Simulation summary

We ran r2SCAN on LiSc3Al2 (space group P-3m1) and found that its bulk elastic modulus is 66 GPa.
We ran r2SCAN+rVV10 on Sr(SeCN)$_{2}$ (space group C2/c) and found that its bulk elastic modulus is 29 GPa.
When BaIrIn$_{4}$ (space group Pmma) is calculated with r2SCAN, the bulk elastic modulus is 55 GPa.
We ran r2SCAN on ScNiGa (space group P6$_{3}$/mmc) and found that its bulk elastic modulus is 115 GPa.
We ran PET-OMAD-S (machine-learned potential) on PbFCl-type SrFI and found that its bulk elastic modulus is 22 GPa.
We ran r2SCAN on Sc$_{2}$Pt$_{3}$In (space group P$\bar{3}$m1) and found that its bulk elastic modulus is 147 GPa.
Experimentally, PbS (Fm-3m) has a bulk modulus of 62 GPa (cubic, polycrystal, 293 K). We ran LDA on galena (lead sulfide) (relaxed from the rocksalt structure) and found that its bulk elastic modulus is 67 GPa.
When Ti$_{2}$InGe (space group P6$_{3}$/mmc) is calculated with r2SCAN, the bulk elastic modulus is 92 GPa.
We ran PBE on CsCl-type TmAu (space group Pm$\bar{3}$m) and found that its bulk elastic modulus is 93 GPa.
We ran PBEsol on cubic rubidium telluride (-2% axial strain in the [001] direction) and found that its bulk elastic modulus is 13 GPa.
When RbB$_{6}$H (space group Pm$\bar{3}$m) is calculated with r2SCAN, the bulk elastic modulus is 128 GPa.
We ran PET-OMAD-S (machine-learned potential) on CdMgS$_{2}$ (space group R3m) and found that its bulk elastic modulus is 58 GPa.
We ran r2SCAN on EuIr$_{2}$Ge$_{2}$ (space group I4/mmm) and found that its bulk elastic modulus is 125 GPa.
When L21 HfNi$_{2}$Sn is calculated with PET-OMAD-S (machine-learned potential), the bulk elastic modulus is 156 GPa.
We ran PBEsol on NaAgCl$_{2}$ (space group Pmmn) (2/2 superlattice) and found that its bulk elastic modulus is 37 GPa.
When YAu6Cd (space group P4/mmm) is calculated with PBE, the bulk elastic modulus is 107 GPa.
We ran r2SCAN+rVV10 on Cs$_{2}$ZnRu(CN)$_{6}$ (space group Fm$\bar{3}$m) and found that its bulk elastic modulus is 65 GPa.
In the lab, KCl (Pm-3m) shows a bulk modulus of 28.7 GPa (8-coordinate, high-pressure phase). When CsCl-type potassium chloride is calculated with PBEsol, the bulk elastic modulus is 22 GPa.
When TbPd5In4 (space group R-3m, rhombohedral) is calculated with PBE, the bulk elastic modulus is 109 GPa.
When Sc$_{2}$Ta$_{2}$GaAs (space group F222) is calculated with PBE, the bulk elastic modulus is 130 GPa.
When antifluorite K2PtCl6 (space group Fm-3m) is calculated with PBEsol, the bulk elastic modulus is 16 GPa.
When Mo$_{3}$Ag (space group Pm$\bar{3}$m) is calculated with r2SCAN, the bulk elastic modulus is 235 GPa.
We ran PBEsol on GeSi$_{3}$ (space group P3m1) (-1.5% axial strain in the [0001] direction) and found that its bulk elastic modulus is 92 GPa.
In experiments on unstrained SnO2 (P42/mnm), the bulk modulus is 205 GPa. When rutile tin dioxide (space group P4$_{2}$/mnm) ((001) biaxial strain, ε = -1.6%) is calculated with PBEsol, the bulk elastic modulus is 212 GPa.